{"compound": "MgPdAu2", "space_group": "P4/mmm", "method": "DFT (r2SCAN)", "bulk modulus [GPa]": 137}
{"compound": "SrAgGaF6", "space_group": "P-31c", "method": "DFT (r2SCAN)", "bulk modulus [GPa]": 48}
{"compound": "MgZr3Al", "space_group": "Cmcm", "method": "DFT (r2SCAN)", "bulk modulus [GPa]": 84}
{"compound": "Y2ScZn3", "space_group": "P-3m1", "method": "DFT (r2SCAN)", "bulk modulus [GPa]": 70}
{"compound": "MnSbSe4", "space_group": "P2/m", "method": "r2SCAN+rVV10", "bulk modulus [GPa]": 36}
{"compound": "MgPtO3", "space_group": "C2/m", "method": "DFT (r2SCAN)", "bulk modulus [GPa]": 108}
{"compound": "RbK4CuO2Te", "space_group": "P4/mmm", "method": "MACE-MPA-0 (machine-learned potential)", "bulk modulus [GPa]": 21}
{"compound": "SrPbAlTaO6", "space_group": "F-43m", "method": "MACE-MPA-0 (machine-learned potential)", "bulk modulus [GPa]": 163}